Q: What does r2SCAN meta-GGA give for K3V(O2)4 (space group I-42m)?
A: The molar heat capacity at constant volume at 50 K is 60 J/(mol K), the molar heat capacity at constant volume at 100 K is 125 J/(mol K), the molar heat capacity at constant volume at 200 K is 198 J/(mol K), the molar heat capacity at constant volume at 298 K is 234 J/(mol K), the molar heat capacity at constant volume at 600 K is 277 J/(mol K) and the molar heat capacity at constant volume at 1000 K is 290 J/(mol K).

Q: What does r²SCAN, harmonic, at constant volume give for monoclinic NaBiS2 (space group C2/c, monoclinic)?
A: The constant-volume heat capacity at 298 K (r2SCAN, harmonic approximation) is 94.8 J/(mol K).

Q: What does r2SCAN meta-GGA give for tetragonal Hf2CrIr (space group P4/mmm, tetragonal)?
A: The energy above hull (E_hull) is 121 meV atom⁻¹, the atomization energy per atom is 6.32 eV atom⁻¹, the DOS at the Fermi level is 0.60 per eV per atom, the unenhanced Sommerfeld coefficient γ is 5.68 mJ/(mol K²), the D_calc is 14.71 g/cm3 and the formation enthalpy with spin-orbit coupling is -0.500 eV atom⁻¹.

Task: estimate the PBEsol+DMFT result for orthorhombic NiAg5 (space group Cmmm, orthorhombic).
Answer: electronic heat capacity coefficient 10.212 mJ/(mol K²)

Q: What does r2SCAN meta-GGA give for tetragonal Lu5Ga3O (space group I4/mcm, tetragonal)?
A: The energy above hull (E_hull) is 0.0 meV atom⁻¹, the atomization energy per atom is 4.90 eV atom⁻¹, the DOS at the Fermi level is 0.13 per eV per atom, the unenhanced Sommerfeld coefficient γ is 2.79 mJ/(mol K²) and the D_calc is 9.55 g/cm3.

Task: estimate the r2SCAN meta-GGA result for tetragonal Ca2Zn3GaGe4 (space group P-4m2, tetragonal).
Answer: energy above hull (E_hull) 59 meV atom⁻¹, atomization energy per atom 3.03 eV atom⁻¹, DOS at the Fermi level 0.15 per eV per atom, unenhanced Sommerfeld coefficient γ 3.6 mJ/(mol K²) and D_calc 5.39 g/cm3

Q: What does r2SCAN meta-GGA give for Sc8PtZn2 (space group C2/m)?
A: The energy above hull (E_hull) is 62 meV atom⁻¹, the atomization energy per atom is 4.10 eV atom⁻¹, the DOS at the Fermi level is 0.85 per eV per atom, the unenhanced Sommerfeld coefficient γ is 22.0 mJ/(mol K²), the D_calc is 4.89 g/cm3 and the formation enthalpy with spin-orbit coupling is -0.384 eV atom⁻¹.

Q: What does PBEsol+DMFT give for trigonal V4Se7S (space group P3m1, trigonal)?
A: The electronic heat capacity coefficient is 72.56 mJ/(mol K²).

Task: estimate the r2SCAN meta-GGA result for monoclinic Ca2ZnGa2 (space group C2/m, monoclinic).
Answer: energy above hull (E_hull) 20 meV atom⁻¹, atomization energy per atom 2.75 eV atom⁻¹, DOS at the Fermi level 0.62 per eV per atom, unenhanced Sommerfeld coefficient γ 7.35 mJ/(mol K²) and D_calc 4.14 g/cm3

Q: What does r²SCAN+rVV10 give for orthorhombic NaCdSb (space group Pnma, orthorhombic)?
A: The vibrational contribution to the entropy at 50 K is 24.3 J/(mol K), the vibrational contribution to the entropy at 100 K is 59.4 J/(mol K), the vibrational contribution to the entropy at 200 K is 105.9 J/(mol K), the vibrational contribution to the entropy at 298 K is 134.4 J/(mol K), the vibrational contribution to the entropy at 600 K is 186.3 J/(mol K) and the vibrational contribution to the entropy at 1000 K is 224.4 J/(mol K).

Q: What does PBEsol+DMFT give for TiWInC (space group P63mc)?
A: The electronic heat capacity coefficient is 3.796 mJ/(mol K²).

Q: What does r²SCAN+rVV10 give for tetragonal Ba3MnS5 (space group I4/mcm, tetragonal)?
A: The molar heat capacity at constant volume at 50 K is 86.4 J/(mol K), the molar heat capacity at constant volume at 100 K is 150.3 J/(mol K), the molar heat capacity at constant volume at 200 K is 195.3 J/(mol K), the molar heat capacity at constant volume at 298 K is 209.7 J/(mol K), the molar heat capacity at constant volume at 600 K is 220.5 J/(mol K) and the molar heat capacity at constant volume at 1000 K is 223.2 J/(mol K).

Task: estimate the r²SCAN+rVV10 result for amorphous Ti30Nb26Ta24Bi20 oxide (remark: a learned potential made the glass).
Answer: phonon entropy at 300 K 2.51 k_B per atom and zero-point vibrational energy (ZPVE) 68.7 meV atom⁻¹

Q: What does r²SCAN+rVV10 give for monoclinic Cs3Ba2USe6 (space group C2/m, monoclinic)?
A: The vibrational contribution to the entropy at 50 K is 116 J/(mol K), the vibrational contribution to the entropy at 100 K is 264 J/(mol K), the vibrational contribution to the entropy at 200 K is 452 J/(mol K), the vibrational contribution to the entropy at 298 K is 568 J/(mol K), the vibrational contribution to the entropy at 600 K is 775 J/(mol K) and the vibrational contribution to the entropy at 1000 K is 928 J/(mol K).

Task: estimate the r2SCAN meta-GGA result for tetragonal MnRu3Al4 (space group I4/mmm, tetragonal).
Answer: energy above hull (E_hull) 0.0 meV atom⁻¹, atomization energy per atom 5.26 eV atom⁻¹, DOS at the Fermi level 0.28 per eV per atom, unenhanced Sommerfeld coefficient γ 5.28 mJ/(mol K²) and D_calc 7.19 g/cm3

Q: What does r²SCAN+rVV10 give for monoclinic Ba6BiSe2At3 (space group C2/m, monoclinic)?
A: The energy above hull (E_hull) is 0.0 meV atom⁻¹, the DOS at the Fermi level is 0.44 per eV per atom, the unenhanced Sommerfeld coefficient γ is 12.5 mJ/(mol K²), the D_calc is 5.97 g/cm3 and the formation enthalpy with spin-orbit coupling is -1.709 eV atom⁻¹.

Task: estimate the r2SCAN meta-GGA result for orthorhombic Zr2TaZn (space group Pmmm, orthorhombic).
Answer: energy above hull (E_hull) 81 meV atom⁻¹, atomization energy per atom 5.28 eV atom⁻¹, DOS at the Fermi level 0.85 per eV per atom, unenhanced Sommerfeld coefficient γ 8.04 mJ/(mol K²), D_calc 9.14 g/cm3 and formation enthalpy with spin-orbit coupling -0.083 eV atom⁻¹

Task: estimate the r2SCAN meta-GGA result for tetragonal VMnB4 (space group I-4m2, tetragonal).
Answer: energy above hull (E_hull) 72 meV atom⁻¹, atomization energy per atom 5.94 eV atom⁻¹, DOS at the Fermi level 0.38 per eV per atom, unenhanced Sommerfeld coefficient γ 5.40 mJ/(mol K²) and D_calc 5.27 g/cm3

Q: What does r²SCAN+rVV10 give for La4Bi4O3S8F (space group I-42m)?
A: The energy above hull (E_hull) is 2 meV atom⁻¹, the atomization energy per atom is 5.10 eV atom⁻¹, the DOS at the Fermi level is 0.19 per eV per atom, the unenhanced Sommerfeld coefficient γ is 8.8 mJ/(mol K²), the D_calc is 6.41 g/cm3 and the formation enthalpy with spin-orbit coupling is -2.010 eV atom⁻¹.

Task: estimate the r2SCAN meta-GGA result for orthorhombic ZrMoAl (space group Imma, orthorhombic).
Answer: energy above hull (E_hull) 28 meV atom⁻¹, atomization energy per atom 5.33 eV atom⁻¹, DOS at the Fermi level 0.83 per eV per atom, unenhanced Sommerfeld coefficient γ 5.88 mJ/(mol K²) and D_calc 6.63 g/cm3

Q: What does PBEsol+DMFT give for tetragonal Hf4Mn (space group I4/m, tetragonal)?
A: The electronic heat capacity coefficient is 11.685 mJ/(mol K²).

Task: estimate the r2SCAN meta-GGA result for monoclinic K2SrSn4 (space group C2/c, monoclinic).
Answer: energy above hull (E_hull) 55 meV atom⁻¹, atomization energy per atom 2.79 eV atom⁻¹, DOS at the Fermi level 0.12 per eV per atom, unenhanced Sommerfeld coefficient γ 1.96 mJ/(mol K²), D_calc 4.44 g/cm3 and formation enthalpy with spin-orbit coupling -0.426 eV atom⁻¹

Q: What does PBEsol+DMFT give for orthorhombic SrCuSe2 (space group Cmcm, orthorhombic) (+1.2% biaxial strain parallel to (001))?
A: The electronic heat capacity coefficient is 1.268 mJ/(mol K²).

Task: estimate the r²SCAN, harmonic, at constant volume result for orthorhombic Li2BaI4 (space group Cccm, orthorhombic).
Answer: constant-volume heat capacity at 298 K (r2SCAN, harmonic approximation) 167.3 J/(mol K)

Task: estimate the r2SCAN meta-GGA result for rhombohedral SrMgAu4Zn2 (space group R-3m, rhombohedral).
Answer: energy above hull (E_hull) 89 meV atom⁻¹, atomization energy per atom 3.00 eV atom⁻¹, DOS at the Fermi level 0.34 per eV per atom, unenhanced Sommerfeld coefficient γ 6.40 mJ/(mol K²), D_calc 10.74 g/cm3 and formation enthalpy with spin-orbit coupling -0.484 eV atom⁻¹

Task: estimate the r2SCAN meta-GGA result for ZrMn4Ge6 (space group Fmm2).
Answer: energy above hull (E_hull) 248 meV atom⁻¹, atomization energy per atom 3.84 eV atom⁻¹, DOS at the Fermi level 0.56 per eV per atom, unenhanced Sommerfeld coefficient γ 14.4 mJ/(mol K²) and D_calc 7.05 g/cm3

Task: estimate the PBEsol+DMFT result for orthorhombic TaW3Mo (space group Fmm2, orthorhombic).
Answer: electronic heat capacity coefficient 5.190 mJ/(mol K²)

Task: estimate the DFT (PBEsol) result for hexagonal Zr2S (space group P6_3/mmc, hexagonal).
Answer: absolute entropy at 298.15 K 88.86 J/(mol K)

Task: estimate the r²SCAN+rVV10 result for hexagonal LiTcO4·3H2O (space group P6_3mc, hexagonal).
Answer: molar heat capacity at constant volume at 50 K 40 J/(mol K), molar heat capacity at constant volume at 100 K 96 J/(mol K), molar heat capacity at constant volume at 200 K 172 J/(mol K), molar heat capacity at constant volume at 298 K 218 J/(mol K), molar heat capacity at constant volume at 600 K 279 J/(mol K) and molar heat capacity at constant volume at 1000 K 312 J/(mol K)

Task: estimate the r2SCAN meta-GGA result for InMo6S8 (space group R-3).
Answer: energy above hull (E_hull) 13 meV atom⁻¹, atomization energy per atom 4.76 eV atom⁻¹, DOS at the Fermi level 0.48 per eV per atom, unenhanced Sommerfeld coefficient γ 17.1 mJ/(mol K²) and D_calc 5.65 g/cm3

Task: estimate the r²SCAN+rVV10 result for As2TeSe6 (space group C2/m).
Answer: energy above hull (E_hull) 80 meV atom⁻¹, atomization energy per atom 2.76 eV atom⁻¹, DOS at the Fermi level 0.43 per eV per atom, unenhanced Sommerfeld coefficient γ 9.09 mJ/(mol K²), D_calc 5.71 g/cm3 and formation enthalpy with spin-orbit coupling 0.003 eV atom⁻¹

Task: estimate the r²SCAN+U result for orthorhombic Cu2F3 (space group Imm2, orthorhombic).
Answer: energy above hull (E_hull) 147 meV atom⁻¹, DOS at the Fermi level 0.44 per eV per atom, unenhanced Sommerfeld coefficient γ 5.20 mJ/(mol K²) and D_calc 4.99 g/cm3